Calculated properties

## trigonal Ga2Ir2YMg (P-3m1)
DFT (PBEsol) results
mean atomic volume: 17.2 A^3/atom